Simulation summary

Calculations on HfZrAu in I4mm with DFT (r2SCAN) yield a density of states at the Fermi level of 0.37 per eV per atom. With DFT (r2SCAN), we obtain for Sr2Pt4ZnIn3 in P-4m2 a density of states at the Fermi level of 0.42 per eV per atom. Calculations on Rh2AuZn3 in P4/mmm with DFT (r2SCAN) yield a density of states at the Fermi level of 0.25 per eV per atom. Calculations on NpPuS3 in Pnma with DFT (r2SCAN) yield a density of states at the Fermi level of 0.060 per eV per atom. With DFT (r2SCAN), we obtain for ZrNiPt6 in C2/m a density of states at the Fermi level of 0.84 per eV per atom. Calculations on HfMnAs2 in P-3m1 with DFT (r2SCAN) yield a density of states at the Fermi level of 0.27 per eV per atom. Calculations on CsLiAmO3 in Cmcm with DFT (r2SCAN) yield a density of states at the Fermi level of 0.30 per eV per atom. Calculations on Sr3Ga2GeSi in Imm2 with DFT (r2SCAN) yield a density of states at the Fermi level of 0.27 per eV per atom. With DFT (r2SCAN), we obtain for ZrFe4Al8 in I4/mmm a density of states at the Fermi level of 0.42 per eV per atom. Calculations on ScMnZn11 in C2/m with DFT (r2SCAN) yield a density of states at the Fermi level of 0.23 per eV per atom. Calculations on FePd9Bi2 in P4/mmm with DFT (r2SCAN) yield a density of states at the Fermi level of 0.44 per eV per atom. Calculations on Fe3Co3Ga2 in Pmmm with DFT (r2SCAN) yield a density of states at the Fermi level of 0.36 per eV per atom. Calculations on TiCoIr2 in P4/mmm with DFT (r2SCAN) yield a density of states at the Fermi level of 0.73 per eV per atom. Calculations on Sr2SbO2Te2 in C2/m with r²SCAN+rVV10 yield a density of states at the Fermi level of 0.19 per eV per atom. Calculations on Hf2SnP in R3m with DFT (r2SCAN) yield a density of states at the Fermi level of 0.36 per eV per atom. With r²SCAN+rVV10, we obtain for YAuTe2 in Amm2 a density of states at the Fermi level of 0.18 per eV per atom. With DFT (r2SCAN), we obtain for SrPdP in P-6m2 a density of states at the Fermi level of 0.40 per eV per atom. Calculations on Ca2Fe2Si2C in C2/m with DFT (r2SCAN) yield a density of states at the Fermi level of 0.55 per eV per atom. Calculations on Ba2Mg4Ge3Bi in P-4m2 with DFT (r2SCAN) yield a density of states at the Fermi level of 0.15 per eV per atom. Calculations on Mg3Au2Al7 in R-3m with DFT (r2SCAN) yield a density of states at the Fermi level of 0.30 per eV per atom. With DFT (r2SCAN), we obtain for YAg3Ga3 in P21/m a density of states at the Fermi level of 0.32 per eV per atom. Calculations on Ti5FeIr6 in Immm with DFT (r2SCAN) yield a density of states at the Fermi level of 0.45 per eV per atom. With r²SCAN+rVV10, we obtain for TiSe5 in Cmcm a density of states at the Fermi level of 0.008 per eV per atom. Calculations on NiPd2Pt in P4mm with DFT (r2SCAN) yield a density of states at the Fermi level of 0.71 per eV per atom.